Crystal  Space group  Method  Electron effective mass [electron masses]
BaHo2CuO5  Pnma  DFT-r2SCAN  14.00